| crystal | symmetry | theory | result |
|---|---|---|---|
| CsSrRu4As4 | P4/nmm | DFT-r2SCAN | net magnetic moment 0.00 μB per formula unit |
| Na3PtIn | P-6m2, #187 | DFT-r2SCAN | total magnetic moment 0.00 μB per formula unit |
| Fe2GaB2 | Cmmm, #65 | rMS-RPBEl | total spin moment 2.93 μB/formula unit |
| Ni3Cu2P8 | P-1, #2 | DFT-r2SCAN | total magnetization per formula unit 0.00 μ_B |